Zr$_5$TiSn$_2$ (I4/mmm, #139) / DFT (LDA) / unit-cell volume 325.0 Å³ / number of formula units Z 2 / volume per atom 20.31 Å³
NdTeCl (P4/nmm) / hybrid DFT (HSE06) / unit-cell volume 163.3 Å³ / number of atoms in the cell 6
ZrPt2Si2 (Fmmm) / MACE-MPA-0 (machine-learned potential) (remark: doubtful) / unit-cell volume 318.8 Å³ / number of atoms in the cell 20
SrIrRhO$_6$ (P312, #149) / MACE-MPA-0 (machine-learned potential) / unit-cell volume 130.8 Å³ / number of formula units Z 1
BaScSn (P4/nmm, #129) / DFT-PBEsol / unit-cell volume (Z = 2) 196.5 Å³
In$_2$GaAs$_3$ (Imm2, #44) / PBE+D3(BJ) / unit-cell volume (Z = 2) 321.6 Å³
HfGeN$_2$O (I4mm, #107) / DFT (r2SCAN) / unit-cell volume 151.5 Å³ / number of atoms in the cell 10
MoReSe4 (Cm) / PBE+D3(BJ) / unit-cell volume (12 atoms) 233.7 Å³
Ag$_4$Mo$_5$O$_{17}$ (P$\bar{1}$, #2) / hybrid DFT (HSE06) / unit-cell volume (Z = 2) 777.9 Å³
Ge$_7$Si (R3, #146) / GFN1-xTB (tight binding) / unit-cell volume (hexagonal axes) 533.3 Å³ / number of formula units Z 3
Pt$_4$Cu$_3$Au$_{12}$ (R3, #146) / DFT (r2SCAN) / unit-cell volume (hexagonal axes) 922.3 Å³ / number of atoms in the cell 57
beta-magnesium silicide / r2SCAN+rVV10 / unit-cell volume (Z = 4) 252.2 Å³ / volume per atom 21.02 Å³
In3GaS6 (P1) / PET-OMat-S+D3(BJ) (machine-learned potential) / unit-cell volume 247.6 Å³ / number of formula units Z 1
FeNbTe$_2$ (P2$_1$/c, #14) / r2SCAN+rVV10 / unit-cell volume 380.8 Å³ / number of atoms in the cell 16 / volume per atom 23.80 Å³
Au$_2$SbCuIn$_2$ (P$\bar{4}$m2, #115) / r2SCAN-L / unit-cell volume 138.1 Å³ / number of formula units Z 1
HfNbZnIn (P4mm, #99) / HSE03 / unit-cell volume (4 atoms) 74.63 Å³
Ni$_3$IrO$_5$ (Pmn2$_1$, #31) / r2SCAN+U / unit-cell volume 697.7 Å³ / number of formula units Z 8
Sr8Al11SbO24Se2 (P-4) / hybrid DFT (HSE06) / unit-cell volume 827.1 Å³ / number of formula units Z 1
Ti$_5$Al$_3$ (Fmmm, #69) / EAM (force field) / unit-cell volume 562.9 Å³ / number of formula units Z 4
strontium disilicide (P6/mmm, #191) / DFT (r2SCAN) / unit-cell volume (3 atoms) 68.61 Å³
HfSnO$_4$ (P2$_1$/c, #14) / PET-OMAD-S (machine-learned potential) / unit-cell volume (12 atoms) 147.6 Å³ / volume per atom 12.30 Å³
CoCr2Se4 (C2/m) / DFT-PBEsol / unit-cell volume 240.7 Å³ / number of formula units Z 2
Zr$_4$Ta$_4$HgAu$_3$ (I4mm, #107) / DFT (r2SCAN) / unit-cell volume 466.5 Å³ / number of formula units Z 2 / volume per atom 19.44 Å³
TeSO6 (P-1) / DFT (r2SCAN) / unit-cell volume (16 atoms) 215.8 Å³ / volume per atom 13.49 Å³